| Compound | Space group | System | Functional | Remark | Formation energy E_f [eV] |
|---|---|---|---|---|---|
| NbO-type WN | - | Vac_W× defect, supercell of 48 atoms, under nitrogen-rich conditions | r2SCAN | - | 3.36 |
| rhombohedral La5Zr3N8 | R-3m | Vac_N× defect, nitrogen chemical potential at its upper limit | r2SCAN | - | 3.40 |
| tetragonal Ca3MgO4 | P4/mmm | Vac_Ca× defect (site 2 of 2), 32-atom host supercell, chemical potentials taken from the elemental phases | revTPSS | doubtful: it includes the strain energy of another functional's geometry | 8.77 |
| tetragonal MgAl2SiN4 | I-42m | Vac_Si× defect, silicon chemical potential at its upper limit | r2SCAN | - | 11.62 |
| triclinic Sr3Ga3N5 | P-1 | Vac_Sr× defect (site 3 of 3), 44-atom host supercell, chemical potentials taken from the elemental phases | PET-OMat-S (machine-learned potential) | - | 4.18 |
| In4Ga2P3As3 | P-4m2 | neutral In-on-Ga antisite, 24-atom cell, from the pure elements | PET-OMat-S (machine-learned potential) | - | 0.22 |
| orthorhombic Pb6Se5Te | Pmmm | Te_Se× defect (site 3 of 3), 24-atom host supercell, chemical potentials taken from the elemental phases | LDA | doubtful: it includes the strain energy of another functional's geometry | 0.30 |